Formula & Symmetry & Method & Surface G₀W₀ ionisation potential (IP) [eV] & Surface one-shot GW electron affinity at the most stable facet [eV] \\
\hline
(0001)-oriented In$_{6}$WO$_{12}$ surface & R$\bar{3}$ & band alignment in G0W0 (on r2SCAN's bands) & 8.31 & 4.45 \\